crystal	space group	case	theory	lowest static phonon frequency in the supercell at 600 K (SCPH, r2SCAN-corrected potential) [cm^-1]	lowest cell-doubling ω_static (SCPH, 600 K, r2SCAN-corrected MLP) [cm^-1]	static ω(Γ) of the lowest optical branch at T = 600 K (SCPH, ML potential corrected to r2SCAN) [cm^-1]	static frequency of the lowest zone-center optical phonon, if polar, at 600 K (SCPH, r2SCAN-corrected potential) [cm^-1]	anharmonicity measure σ at 600 K from SCPH with an r2SCAN-corrected potential	vibrational free energy at 600 K from SCPH with an r2SCAN-corrected potential [meV/atom]
Cs2Ra2SnTe	P21/m	temperature: 600	self-consistent phonons (a learned potential corrected by r2SCAN, on DFT's structure as the potential relaxed it when warm)	12	12	24	24	0.43	-324.9